Hf$_{4}$NbRu$_{5}$ (P4/mmm, No. 123) was studied in r2SCAN, where its V$_{zz}$(Nb) equals 0.58 ×10²¹ V/m², its EFG asymmetry (Nb) equals 0.00, its magnitude of the Nb quadrupole coupling constant equals 4.52 MHz and its maximum niobium nuclear quadrupole resonance (NQR) frequency equals 0.753 MHz.
RbSm$_{3}$F$_{10}$ (Fm$\bar{3}$m, No. 225) (for T = 600 K) was studied in r2SCAN, where its frequency at 50% cumulative lattice thermal conductivity for 100 nm grains equals 48 cm-1 and its frequency at 90% cumulative lattice thermal conductivity for 100 nm grains equals 178 cm-1.
TiGe$_{6}$NbMoF$_{24}$ (P$\bar{1}$, No. 2) was studied in r²SCAN+U+rVV10, where its ΔH$_{f}$ equals -2.67 eV/atom.
Within r2SCAN, Sr$_{2}$BiV$_{3}$O$_{11}$ (P$\bar{1}$, No. 2) is found to have a ΔH$_{f}$ of -2.71 eV/atom.
Within r2SCAN, YHfCo$_{2}$ (P4/mmm, No. 123) is found to have an optical reflectivity R at 450 nm of 45 %, an optical reflectivity R at 550 nm of 46 %, an optical reflectivity R at 633 nm of 46 % and an optical reflectivity R at 650 nm of 46 %.
Within r²SCAN+U, BiMnIrO6 (P42nm) is found to have a mean Bader charge on bismuth atoms of 2.43 e, a mean Bader charge on manganese atoms of 1.83 e, a mean Bader charge on iridium atoms of 2.03 e and a mean Bader charge on oxygen atoms of -1.05 e.
Cu$_{2}$HgGeTe$_{2}$Se$_{2}$ (C2, No. 5) was studied in r²SCAN+rVV10 (remark: may be too low, without LO-TO splitting), where its maximum phonon frequency equals 258 cm-1.
Within r²SCAN shifted to the HSE06 gap with spin–orbit coupling, Cs$_{2}$KInBi$_{2}$ (Ibam, No. 72) is found to have a static refractive index n(0) of 3.22, an ε$_{∞}$ of 10.4, a n at 589 nm of 2.97, a birefringence Δn at long wavelengths of 0.381, a refractive-index anisotropy at 589 nm of 0.314 and a lowest photon energy with direct absorption coefficient α$_{dir}$ ≥ 1 μm⁻¹ of 0.60 eV.
FrRbAg$_{2}$Po$_{2}$ (P$\bar{3}$m1, No. 164) was studied in r²SCAN+rVV10, where its theoretical electronic band gap equals 0.08 eV.
Within r²SCAN+rVV10, VSb$_{3}$Se$_{8}$ (R$\bar{3}$m, No. 166) (for T = 600 K) is found to have a median v$_{g}$ of heat-carrying phonons along the κ$_{max}$ direction of 1.9 km s⁻¹ and a median τ of heat-carrying phonons along the κ$_{max}$ direction of 9.8 ps.
Within r2SCAN, SrNiGe (C2/m, No. 12) is found to have a magnitude of the Ni quadrupole coupling constant of 12.1 MHz, a maximum nickel nuclear quadrupole resonance (NQR) frequency of 6.11 MHz, a V$_{zz}$(Ge) of -11.4 ×10²¹ V/m², an EFG asymmetry (Ge) of 0.92, a magnitude of the Ge quadrupole coupling constant of 54.0 MHz and a maximum germanium nuclear quadrupole resonance (NQR) frequency of 8.34 MHz.
The (211) face of Mn$_{2}$NbSb (I4/mmm, No. 139) was studied in r2SCAN, where its E$_{surf}$ equals 1.05 J/m^2.
Within r2SCAN, La$_{4}$Ni$_{3}$Ge (Pmm2, No. 25) is found to have a V$_{zz}$(Ge) of -2.41 ×10²¹ V/m², an EFG asymmetry (Ge) of 0.89, a magnitude of the Ge quadrupole coupling constant of 11.4 MHz and a maximum germanium nuclear quadrupole resonance (NQR) frequency of 1.77 MHz.
The (10$\bar{1}$0) face of MnNi$_{3}$Al$_{2}$ (P$\bar{3}$m1, No. 164) (NiAl-terminated, with MnNi beneath) was studied in r2SCAN, where its site-projected magnetic moment of the outermost Ni atoms equals 0.33 μB and its site-projected magnetic moment of the outermost Mn atoms equals 3.64 μB.
Within r²SCAN+rVV10 with HSE06 band edges, interstitial Te ($\mathrm{Te_{i}}$) in ordered MgTe$_{0.25}$Se$_{0.75}$ (R3m, No. 160) (optimal growth conditions for forming the defect) (remark: further charges may be stable) is found to have a formation energy in the 0 charge state with the Fermi level at the valence band maximum of 2.16 eV and a formation energy in the -1 charge state with the Fermi level at the valence band maximum of 4.39 eV.
Within r2SCAN, LaRhSi$_{3}$ (I4mm, No. 107) is found to have a spectral width of the indefinite-permittivity range of 0.00 eV and an average interband contribution to Im(ε) in the 800–2500 nm range of 32.
Within r²SCAN+rVV10, KTbMgBr$_{6}$ (P$\bar{3}$1c, No. 163) is found to have a volume of 33.3 Å³/atom.
Within r2SCAN, V2WAl (P4/mmm) is found to have a Fermi-level density of states g(E$_{F}$) in the presence of SOC of 0.58 per eV per atom and a cohesive energy including spin-orbit coupling of 5.29 eV/atom.
Within r2SCAN, LaMoO4 (I41/amd) (remark: doubtful: it includes the strain energy of another functional's geometry) is found to have a ΔH$_{f}$ of -2.86 eV/atom.
Rh2IrO6 (P42/mnm) was studied in r2SCAN, where its theoretical electronic band gap equals 0.00 eV.
BaCdAsF (P4/nmm, No. 129) was studied in HSE06+D3, where its theoretical E$_{g}$ (direct) equals 1.65 eV, its theoretical band gap with SOC equals 1.54 eV, its D$_{calc}$ equals 6.41 g/cm^3 and its formation energy ΔE$_{cp}$ relative to the most competing phases equals -23 meV/atom.
PdGe (101) on top of BP (110) was studied in r²SCAN+rVV10, where its shortest interatomic distance across the interface equals 2.08 angstrom and its dipole-induced potential shift at the interface equals -0.701 eV.
Mg6Ga5Bi (Cmmm) was studied in r2SCAN, where its imaginary part of the interband dielectric function at 3 eV equals 16 and its imaginary part of the interband dielectric function at 5 eV equals 2.5.
Hf$_{2}$ZrTaCo$_{8}$ (R3m, No. 160) was studied in r2SCAN, where its second-order elastic constant C$_{11}$ equals 308 GPa, its second-order elastic constant C$_{12}$ equals 138 GPa, its second-order elastic constant C$_{13}$ equals 125 GPa, its second-order elastic constant C$_{33}$ equals 328 GPa, its second-order elastic constant C$_{44}$ equals 80.5 GPa and its second-order elastic constant C$_{14}$ equals -13.4 GPa.